DFT results

r²SCAN run on cubic BN [F-43m] finished: B 2p orbital occupancy per atom = 1.3, occupied B 2p band center relative to the valence band maximum = -5.07 eV, N 2p orbital occupancy per atom = 4.1, occupied N 2p band center relative to the valence band maximum = -4.96 eV